Formula, Space group, Functional, Result
AsFeO₆V, P4₂nm, r2SCAN+U, cell volume (Z = 2) 175.5 Å³
B₆LiSi₁₁, Pmna, DFT (r2SCAN), volume of the unit cell (Z = 4) 1097 Å³
As₃Ga₅N₂, R3m, DFT (r2SCAN), unit-cell volume (hexagonal axes) 539.0 Å³; number of atoms in the cell 30
hafnium aluminum boride (Hf₃AlB₈), P6/mmm, DFT (r2SCAN), cell volume (Z = 1) 114.7 Å³
actinium copper oxide (Ac₂CuO₄), I4/mmm, DFT (r2SCAN), volume of the conventional unit cell (Z = 2) 220.8 Å³; volume per atom 15.77 Å³
potassium plutonium chloride (K₂PuCl₅), Pnma, r2SCAN+rVV10, unit-cell volume 856.6 Å³; number of formula units Z 4
B₂Ga₂O₇Sr, R-3c, DFT (r2SCAN), unit cell volume (hexagonal axes) 1055 Å³; number of formula units Z 6
Cu3Au-type PbPt₃, -, LAK, unit cell volume 73.41 Å³; number of atoms in the cell 4; volume per atom 18.35 Å³
intermetallic ReOs₇, P-6m2, DFT (LDA), unit-cell volume 109.0 Å³; number of formula units Z 1
intermetallic LaYAgAl, P4mm, PET-MAD-S 1.6 (machine-learned potential), unit cell volume 102.1 Å³; number of atoms in the cell 4; volume per atom 25.53 Å³
demicheleite-(Br) (BiSBr), Pnma, PET-MAD-S 1.6+D3(BJ) (machine-learned potential), unit cell volume 330.2 Å³; number of formula units Z 4
GeHfO₈Si₂, C2, DFT (PBEsol), unit cell volume 413.9 Å³; number of formula units Z 2; volume per atom 17.25 Å³